| crystal | space group | system | method | remark | result | lab value |
|---|---|---|---|---|---|---|
| orthorhombic Ba2Mg3O5 | Cmcm, #63 | - | DFT (r2SCAN) | - | density 4.97 g/cm³; decomposition energy ΔE_d (compound minus competing phases) 52 meV/atom; cohesive energy of the solid 5.18 eV/atom | - |
| MnCo2 | I4/mmm | - | DFT (r2SCAN) | - | atomic volume 11.8 A^3/atom | - |
| LuMnO3 | P63cm | - | RPBE | - | unit-cell edge length a 6.125 Å; lattice constant c 11.544 Å | a = 6.046, c = 11.41 Å (hexagonal) |
| double perovskite Ca2GaNbO6 | - | - | DFT (r2SCAN) | - | E_hull 2 meV/atom; cohesive energy of the solid 6.02 eV/atom; density 4.91 g/cm³ | - |
| Co0.5Rh1.5MnGe | Fm-3m, #225 | random-alloy phase | DFT (r2SCAN) | - | E_form -0.51 eV/atom | - |
| tetragonal lanthana | P42/mcm, #132 | spin-unpolarized | DFT (r2SCAN) | - | E_form -3.50 eV/atom | La2O3 (α): formation enthalpy -1793.3 kJ/mol (298 K) |
| cubic Rb2Se (110) on a cubic Cu3NbSe4 (110) substrate | - | - | r2SCAN+rVV10 | - | ideal work of separation (W_sep) 1.07 J m-2; minimum distance across the interface d_min 2.30 Å; interface dipole (ID) -1.26 eV | - |
| rhombohedral Au3ScO6 | R-3m, #166 | Cr_Au center | r2SCAN, against HSE06's band edges | - | acceptor level position above E_v 2.49 eV; energy separation between the deepest defect level and the nearest band edge 0.62 eV | - |
| trigonal Ba3Nb2VO9 | P-3m1, #164 | - | r2SCAN+U and HSE06 | - | high-frequency dielectric constant 6.15; ionic dielectric constant 20.7; optical index n 2.48; Δn 0.003; sub-bandgap reflectance 0.181; high-frequency polarizability α_∞ 30.9 Å³ per formula unit | - |
| rhombohedral CdMnO3 | R-3, #148 | - | r2SCAN+U | - | E_hull 20 meV/atom; density 6.34 g/cm³ | - |
| Y2Pd5Pt | Pbam | - | DFT (r2SCAN) | - | spectral width of the hyperbolic regime 0.00 eV; absorptive part ε_2 of the interband dielectric function averaged from 800 to 2500 nm 6.6 | - |
| Na2BiScO4 | P2/m | - | hybrid DFT (HSE06) | - | computed min. direct gap 3.43 eV; computed band gap with SOC 2.84 eV; computed SOC-corrected minimum direct gap 3.12 eV | - |
| monoclinic V3SnO8 | P2, #3 | (100)-plane biaxial strain: +0.75% | DFT-PBEsol | - | atomic volume 10.3 A^3/atom | - |
| monoclinic LiLaEuS3 | C2/m, #12 | - | DFT (r2SCAN) | - | E_form -2.20 eV/atom | - |
| SrAg4Au | F-43m | - | DFT (r2SCAN) | - | bare intraband plasma frequency ħω_p 4.67 eV; lowest-energy plasmon 9.20 eV; localized surface plasmon resonance quality factor −ε_1/ε_2 at 633 nm 0.94; solar absorptance at zero transmittance 32 %; visible transmittance T_vis at a film thickness of 10 nm 38 %; absorptive part ε_2 of the interband dielectric function averaged from 800 to 2500 nm 34 | - |
| a-ZrO2-TiO2-HfO2-Y2O3 (molar ratio 49.7:32.8:11.6:5.8) | - | - | r2SCAN+rVV10 | a learned potential made the glass; this method failed its lab check; its conductivities tend to be low | Allen-Feldman thermal conductivity at 600 K 1.16 W/m·K | - |
| Ba2AgP | R-3m | - | r2SCAN+rVV10 | without LO-TO splitting | highest-frequency Γ mode without LO–TO splitting 199 cm-1 | - |
| monoclinic AgInSTe | Cc, #9 | (010) face, 8.6 Å thick film | DFT (LDA) | - | surface ionization energy 5.72 eV | - |
| tetragonal Cs3CdBr5 | I4/mcm, #140 | - | r2SCAN+rVV10 | - | average Bader volume per Cs atom 38.6 Å^3; average Bader volume per Cd atom 20.8 Å^3; average Bader volume per Br atom 42.9 Å^3 | - |
| β-Al0.5Ga1.5O3/β-Al1.25Ga0.75O3 heterostructure, (010) orientation, at the in-plane lattice constant of β-Al0.5Ga1.5O3 | - | - | a dielectric-dependent hybrid + spin-orbit coupling | this method failed a lab check: barrier for holes | valence band offset (β-Al0.5Ga1.5O3 relative to β-Al1.25Ga0.75O3) 0.119 eV | - |
| monoclinic Li2TcGaH6 | Cm, #8 | - | DFT (r2SCAN) | - | average Bader charge of Li 0.89 e; average Bader charge of Tc 0.30 e; average Bader charge of Ga 0.49 e; average Bader charge of H -0.43 e | - |
| monoclinic C7H8ClNO3S | Cc, #9 | - | r2SCAN+rVV10 shifted to the HSE06 gap | - | long-wavelength index of refraction 1.76; high-frequency dielectric constant 3.09; index of refraction at 589 nm 1.80; double refraction at long wavelengths 0.228; Δn at 589 nm 0.257; Abbe value 28 | - |
| monoclinic Cs3Ca2NpSe6 | C2/m, #12 | - | r2SCAN+rVV10 | - | occupied Se 4p band centre relative to the VBM -1.34 eV | - |
| tetragonal Pb3Sn2SeTe4 | I4/mmm, #139 | - | DFT (r2SCAN) | - | E_form -0.43 eV/atom | - |